Ge2CO2 (I-4m2, #119) by PBE+D3(BJ) => cell volume V (Z = 2) 121.6 Å³